Within HSE06@PBE, CaBe$_{2}$P$_{2}$ in P-3m1 (in the unit cell of CaBe$_{2}$As$_{2}$) is found to have a computed energy gap of 1.60 eV.
Within VASP (PBEsol with hybrid band edges), SnS, doped with 10^18.8 cm⁻³ Na, grown at 700 °C with anion share 0.7 is found to have a base-10 logarithm of the hole concentration per cm³ of 19.58, a log₁₀(compensating charge density/cm⁻³) of 15.15, a log₁₀ of the solute saturation concentration in cm⁻³ of 20.48 and a solute supersaturation Δμ of -0.560 eV.